BiAlCl6 (P21/c)
functional: r2SCAN+rVV10
vibrational Helmholtz energy A_vib at 50 K: 32 meV/atom
vibrational Helmholtz energy A_vib at 100 K: 26 meV/atom
vibrational Helmholtz energy A_vib at 200 K: 3 meV/atom
vibrational Helmholtz energy A_vib at 298 K: -31 meV/atom
vibrational Helmholtz energy A_vib at 600 K: -177 meV/atom
vibrational Helmholtz energy A_vib at 1000 K: -429 meV/atom

Na4WO5 (P-1)
functional: DFT (r2SCAN)
vibrational Helmholtz energy A_vib at 50 K: 61 meV/atom
vibrational Helmholtz energy A_vib at 100 K: 59 meV/atom
vibrational Helmholtz energy A_vib at 200 K: 49 meV/atom
vibrational Helmholtz energy A_vib at 298 K: 32 meV/atom
vibrational Helmholtz energy A_vib at 600 K: -59 meV/atom
vibrational Helmholtz energy A_vib at 1000 K: -236 meV/atom

SrCa8As6 (R-3)
functional: r2SCAN+rVV10
vibrational Helmholtz energy A_vib at 50 K: 27 meV/atom
vibrational Helmholtz energy A_vib at 100 K: 23 meV/atom
vibrational Helmholtz energy A_vib at 200 K: 2 meV/atom
vibrational Helmholtz energy A_vib at 298 K: -30 meV/atom
vibrational Helmholtz energy A_vib at 600 K: -172 meV/atom
vibrational Helmholtz energy A_vib at 1000 K: -420 meV/atom

SrLu2O4 (Cmcm)
functional: DFT (r2SCAN)
vibrational Helmholtz energy A_vib at 50 K: 53 meV/atom
vibrational Helmholtz energy A_vib at 100 K: 50 meV/atom
vibrational Helmholtz energy A_vib at 200 K: 38 meV/atom
vibrational Helmholtz energy A_vib at 298 K: 18 meV/atom
vibrational Helmholtz energy A_vib at 600 K: -84 meV/atom
vibrational Helmholtz energy A_vib at 1000 K: -276 meV/atom

CaV2O4 (C2221)
functional: r2SCAN+U
vibrational Helmholtz energy A_vib at 50 K: 68 meV/atom
vibrational Helmholtz energy A_vib at 100 K: 68 meV/atom
vibrational Helmholtz energy A_vib at 200 K: 61 meV/atom
vibrational Helmholtz energy A_vib at 298 K: 48 meV/atom
vibrational Helmholtz energy A_vib at 600 K: -28 meV/atom
vibrational Helmholtz energy A_vib at 1000 K: -185 meV/atom

SrY2O4 (Cmcm)
functional: DFT (r2SCAN)
vibrational Helmholtz energy A_vib at 50 K: 53 meV/atom
vibrational Helmholtz energy A_vib at 100 K: 52 meV/atom
vibrational Helmholtz energy A_vib at 200 K: 41 meV/atom
vibrational Helmholtz energy A_vib at 298 K: 22 meV/atom
vibrational Helmholtz energy A_vib at 600 K: -76 meV/atom
vibrational Helmholtz energy A_vib at 1000 K: -262 meV/atom

pyrochlore Ca2Sb2O7
functional: DFT (r2SCAN)
vibrational Helmholtz energy A_vib at 50 K: 69 meV/atom
vibrational Helmholtz energy A_vib at 100 K: 68 meV/atom
vibrational Helmholtz energy A_vib at 200 K: 61 meV/atom
vibrational Helmholtz energy A_vib at 298 K: 46 meV/atom
vibrational Helmholtz energy A_vib at 600 K: -34 meV/atom
vibrational Helmholtz energy A_vib at 1000 K: -196 meV/atom

La3BeSbS7 (P63)
functional: DFT (r2SCAN)
vibrational Helmholtz energy A_vib at 50 K: 35 meV/atom
vibrational Helmholtz energy A_vib at 100 K: 31 meV/atom
vibrational Helmholtz energy A_vib at 200 K: 13 meV/atom
vibrational Helmholtz energy A_vib at 298 K: -15 meV/atom
vibrational Helmholtz energy A_vib at 600 K: -145 meV/atom
vibrational Helmholtz energy A_vib at 1000 K: -376 meV/atom

neighborite (NaMgF3)
functional: DFT (r2SCAN)
vibrational Helmholtz energy A_vib at 50 K: 52 meV/atom
vibrational Helmholtz energy A_vib at 100 K: 51 meV/atom
vibrational Helmholtz energy A_vib at 200 K: 40 meV/atom
vibrational Helmholtz energy A_vib at 298 K: 21 meV/atom
vibrational Helmholtz energy A_vib at 600 K: -76 meV/atom
vibrational Helmholtz energy A_vib at 1000 K: -262 meV/atom

perovskite NdRhO3 (Pnma)
functional: DFT (r2SCAN)
vibrational Helmholtz energy A_vib at 50 K: 62 meV/atom
vibrational Helmholtz energy A_vib at 100 K: 60 meV/atom
vibrational Helmholtz energy A_vib at 200 K: 50 meV/atom
vibrational Helmholtz energy A_vib at 298 K: 33 meV/atom
vibrational Helmholtz energy A_vib at 600 K: -57 meV/atom
vibrational Helmholtz energy A_vib at 1000 K: -233 meV/atom

Sr3Al2Ge2 (Immm)
functional: DFT (r2SCAN)
vibrational Helmholtz energy A_vib at 50 K: 27 meV/atom
vibrational Helmholtz energy A_vib at 100 K: 22 meV/atom
vibrational Helmholtz energy A_vib at 200 K: 0.0 meV/atom
vibrational Helmholtz energy A_vib at 298 K: -33 meV/atom
vibrational Helmholtz energy A_vib at 600 K: -178 meV/atom
vibrational Helmholtz energy A_vib at 1000 K: -430 meV/atom

KGe3TaO9 (P-6c2)
functional: DFT (r2SCAN)
vibrational Helmholtz energy A_vib at 50 K: 72 meV/atom
vibrational Helmholtz energy A_vib at 100 K: 69 meV/atom
vibrational Helmholtz energy A_vib at 200 K: 58 meV/atom
vibrational Helmholtz energy A_vib at 298 K: 39 meV/atom
vibrational Helmholtz energy A_vib at 600 K: -53 meV/atom
vibrational Helmholtz energy A_vib at 1000 K: -229 meV/atom

Sc3Al5O12 (Ia-3d)
functional: DFT (r2SCAN)
vibrational Helmholtz energy A_vib at 50 K: 84 meV/atom
vibrational Helmholtz energy A_vib at 100 K: 83 meV/atom
vibrational Helmholtz energy A_vib at 200 K: 78 meV/atom
vibrational Helmholtz energy A_vib at 298 K: 67 meV/atom
vibrational Helmholtz energy A_vib at 600 K: 1 meV/atom
vibrational Helmholtz energy A_vib at 1000 K: -141 meV/atom

antiperovskite Mn3SnN
functional: DFT (r2SCAN)
vibrational Helmholtz energy A_vib at 50 K: 41 meV/atom
vibrational Helmholtz energy A_vib at 100 K: 39 meV/atom
vibrational Helmholtz energy A_vib at 200 K: 24 meV/atom
vibrational Helmholtz energy A_vib at 298 K: -1 meV/atom
vibrational Helmholtz energy A_vib at 600 K: -118 meV/atom
vibrational Helmholtz energy A_vib at 1000 K: -332 meV/atom

BaAgTeF (P4/nmm)
functional: r2SCAN+rVV10
vibrational Helmholtz energy A_vib at 50 K: 21 meV/atom
vibrational Helmholtz energy A_vib at 100 K: 13 meV/atom
vibrational Helmholtz energy A_vib at 200 K: -15 meV/atom
vibrational Helmholtz energy A_vib at 298 K: -55 meV/atom
vibrational Helmholtz energy A_vib at 600 K: -221 meV/atom
vibrational Helmholtz energy A_vib at 1000 K: -501 meV/atom

FeGe(BO3)2 (P-1)
functional: r2SCAN+U
vibrational Helmholtz energy A_vib at 50 K: 104 meV/atom
vibrational Helmholtz energy A_vib at 100 K: 103 meV/atom
vibrational Helmholtz energy A_vib at 200 K: 99 meV/atom
vibrational Helmholtz energy A_vib at 298 K: 88 meV/atom
vibrational Helmholtz energy A_vib at 600 K: 28 meV/atom
vibrational Helmholtz energy A_vib at 1000 K: -102 meV/atom